First-principles data

According to r²SCAN+rVV10, NbP(001) on Cu3NbS4(100) has a shortest interatomic distance across the interface of 2.29 Å. According to r²SCAN+rVV10, ordered Mg0.5Cd0.5Te0.5Se0.5 [Cc] has an elastic tensor component C44 of 21.1 GPa, an elastic tensor component C55 of 21.3 GPa, an elastic tensor component C66 of 8.2 GPa, an elastic tensor component C15 of -0.4 GPa, an elastic tensor component C25 of -0.1 GPa and an elastic tensor component C35 of -0.5 GPa. According to r2SCAN meta-GGA, WC-type CrC has an imaginary part of the interband dielectric function at 0.5 eV of 7.8, an imaginary part of the interband dielectric function at 0.75 eV of 16, an imaginary part of the interband dielectric function at 1 eV of 26, an imaginary part of the interband dielectric function at 1.25 eV of 27, an imaginary part of the interband dielectric function at 1.5 eV of 28 and an imaginary part of the interband dielectric function at 2 eV of 36. According to r²SCAN+rVV10, ScAl3C3(0001) on ZnO(11-20), lattice match 3 has a work of interfacial separation of 2.76 J m⁻², a shortest interatomic distance across the interface of 2.05 Å and a potential step due to the interface dipole of -2.30 eV. According to r²SCAN+rVV10, C17H18O3 [P-1] has an E_hull of 187 meV/atom, a cohesive energy (E_coh) of 4.95 eV/atom and a volumetric mass density of 1.33 g/cc. According to r2SCAN meta-GGA, the hydrogen-boron pair (H_i–B_Si) in sinoite (Si2N2O) has an E_bind (B_Si^{0} + H_i^{+} → (B_Si-H_i)^{+}, > 0 is attractive) of 0.70 eV and an E_bind (B_Si^{-} + H_i^{+} → (B_Si-H_i)^{0}, > 0 is attractive) of 1.54 eV. According to the study of a defect in HSE06 (with r²SCAN's lattice and size correction), an iodine atom occupying an antimony lattice site (I_Sb) in Al2BiSb [I-42d] has a depth of the defect donor level from the conduction band edge (HSE06 hybrid functional) of 0.18 eV and a deepest defect energy level above the VBM or below the CBM, whichever is closer (DFT-HSE06) of 0.18 eV. At the r²SCAN+SOC level, Sb substituting for Te (site 1 of 3) in Hg6SSe2Te3 [P1] (1 in 9) (remark: doubtful: it includes the strain energy of another functional's geometry) shows a substitution energy of 0.87 eV. According to revTPSS, CoCu3C6N6 [P-31m] has a hole conductivity effective mass (directional harmonic mean) of 1.791 m₀. According to HSE06 hybrid DFT, KH2PO4 [P2/c] has a calculated bandgap energy of 6.79 eV. Experiment gives KH2PO4 (I-42d) a band gap of 7.0 eV (298 K). At the r²SCAN with HSE06 band edges level, Zr on Lu's site in LuBiO3 [Pnma] (in the growth that favours it most) shows a formation energy at the VBM for charge state +1 of -1.46 eV, a formation energy at the VBM for charge state 0 of 1.59 eV and a formation energy at the VBM for charge state -1 of 4.12 eV. According to HSE06 hybrid DFT, the neutral nitrogen vacancy (V_N) (site 2 of 5) in ZrTi3NbN5 [R3m] (40 atoms per supercell) has an average DOS within approximately ±0.4 eV of the Fermi level of 0.325 states/eV per atom.